Simulation summary

Crystal	Symmetry	Case	Theory	Result
AgSb2Te3	Immm	-	r²SCAN+rVV10	L* 91; a* coordinate in CIELAB color space -1; yellowness (b*) 1; metric chroma C*ab 1
La5Ru19P12 (lanthanum ruthenium phosphide)	P-62m	(21-30) facet, LaRu termination above RuP and, on the other side, LaP termination above Ru	DFT-r2SCAN	average surface energy 1.92 J/m^2; average of the principal surface stresses (mean of both faces, tension positive) 1.2 N/m
MgSe(100) (Fm-3m)/SnTe(100) (Fm-3m) stack	-	-	r²SCAN+rVV10	interfacial work of separation 0.38 J/m^2; minimum atom–atom distance between film and substrate 3.13 angstrom; interface dipole Δ -0.27 eV
Fe4Ge (iron germanide)	I4/m	-	DFT-r2SCAN	crystal density 8.09 g/cm^3